Simulation summary

r2SCAN+rVV10 run on Rb2KMg2Cl7 (I4/mmm, #139) finished: mh (∥ ab) = 4.0 m₀, hole effective mass along c = 17 m₀
r2SCAN+rVV10 run on C2H8CdN4O8Re2S2 (P2_1/c, #14) finished: E_hull = 103 meV per atom, E_coh = 4.56 eV/atom, density = 3.83 g/cm^3, formation energy with SOC = -0.866 eV/atom